Computed values

formula & space group & case & method & result \\
\hline
Rb2TcF6 & P-3m1 & neutral Rb interstitial, 27-atom cell & GGA-PBEsol & largest displacement magnitude among host-lattice atoms 1.875 Å \\
CaCoGe$_2$Ru & I-4m2, No. 119 & - & r²SCAN & density of states within about 0.2 eV of the Fermi energy 0.548 states/eV per atom; direction-averaged ω$_p$ 3.665 eV; basal-plane Drude plasma energy ħω_p 3.349 eV; Drude ħω_p (c-axis component) 4.226 eV; direction-averaged resistivity scaling figure of merit (ρ$_{0λ}$) 15.03 10⁻¹⁶ Ω m²; product of resistivity and electron mean free path in the ab plane 17.42 10⁻¹⁶ Ω m² \\